First-principles data

Within PBE+U, Sr₃CoNiO₆ (R3̄c) (remark: another spin order may be lower) is found to have a net moment of 3.00 μB/formula unit.
HgAuSCl (P2₁/m) was studied in r²SCAN, where its net moment equals 0.00 μB/formula unit.
Within r²SCAN, Fe₂CoPt (P4/mmm) is found to have a net moment of 0.00 μB/formula unit.
Pr₃Al₃V₂O₁₂ (Ia3̄d) was studied in r²SCAN (remark: 4f moments left out; the magnetic order is undecided), where its net moment equals 4.0 μB/formula unit.
Within GGA-PBEsol, Zr₇NbGa₄ (P3̄m1) is found to have a net moment of 0.00 μB/formula unit.
Within OFR2, Ni₇RhAs₇Se₈S (P1) is found to have a net moment of 0.00 μB/formula unit.
Within GGA-PBEsol, Hf₂Zr₂TiCrN₆ (C2) (remark: not the ground state) is found to have a net moment of 2.64 μB/formula unit.
Within GGA-PBE, Cu3Au-type LiAu₃ is found to have a net moment of 0.00 μB/formula unit.
MgLa₂MoO₆ (R3̄) was studied in AM05 (remark: another spin order may be lower), where its net moment equals 2.00 μB/formula unit.
RbNiUSe₃ (Cmcm) was studied in r²SCAN+rVV10, where its net moment equals 1.00 μB/formula unit.
In₈Ge₇O₂₄(CO₄) (Cm) was studied in r²SCAN, where its net moment equals 0.00 μB/formula unit.
Within r²SCAN+rVV10, La₄Ir₃ (I4̄3d) is found to have a net moment of 0.00 μB/formula unit.